We ran PBEsol+DMFT on Nb₃Co₃Pt₂ (Pmm2, no. 25) (on the lattice of Mo3Co3Pt2) and found that its electronic heat capacity coefficient γ is 61.856 mJ/(mol K²). We ran PBEsol+DMFT on TiVSn₂S₈ (P3̄m1, no. 164) (-1.2% biaxial strain in the (0001) plane) and found that its electronic heat capacity coefficient γ is 36.40 mJ/(mol K²). When Y₂PdAg (P4/mmm, no. 123) (+2% biaxial strain in the (110) plane) is calculated with PBEsol+DMFT, the electronic heat capacity coefficient γ is 8.128 mJ/(mol K²). When TiAlCu₃ (R3̄m, no. 166) (R-3m order with 37% unlike pairs) is calculated with PBEsol+DMFT, the electronic heat capacity coefficient γ is 7.620 mJ/(mol K²).